First-principles data

| Crystal | Space group | Functional | Energy above hull [meV/atom] | Cohesive energy [eV/atom] | Density [g/cm³] |
|---|---|---|---|---|---|
| NaAgCaBr4 | No. 74 | r2SCAN+rVV10 | 26 | 3.38 | 3.90 |
| RbCaP3O9 | No. 188 | DFT (r2SCAN) | 0.0 | 5.38 | 2.76 |